formula & space group & method & absorption of a small sphere in water (400 to 700 nm) [μm²/μm³] & absorption of a small sphere in water (700 to 1350 nm) [μm²/μm³] \\
\hline
tetragonal Ba$_2$PtZn$_3$Sn$_4$ & P$\bar{4}$m2 & DFT-r2SCAN & 17 & 7.0 \\